Computed values

Q: What does r2SCAN + SOC give for Ca3AlSb3 (space group Pnma)?
A: The VB spin splitting is 0.00 meV, the α (VB spin splitting) is 0.00 eV Å, the conduction-band spin splitting is 0.00 meV and the CB spin-splitting coefficient α is 0.00 eV Å.

Q: What does r2SCAN + SOC give for GeSeS (space group Pmm2)?
A: The VB spin splitting is 2 meV, the α (VB spin splitting) is 0.08 eV Å, the conduction-band spin splitting is 1 meV and the CB spin-splitting coefficient α is 0.09 eV Å.

Q: What does r2SCAN + SOC give for Rb2YBiS4 (space group P2/m)?
A: The VB spin splitting is 0.00 meV, the α (VB spin splitting) is 0.00 eV Å, the conduction-band spin splitting is 0.00 meV and the CB spin-splitting coefficient α is 0.00 eV Å.

Task: estimate the r2SCAN + SOC result for C6H9NO7S (space group P-1).
Answer: VB spin splitting 0.00 meV, α (VB spin splitting) 0.00 eV Å, conduction-band spin splitting 0.00 meV and CB spin-splitting coefficient α 0.00 eV Å